Computed values

Crystal	Symmetry	Case	Functional	Surface electron affinity [eV]
Ge3O4 (010) surface	Pbam	Ge-terminated, with O and O beneath, from the bulk band edges	DFT-HSE06	3.2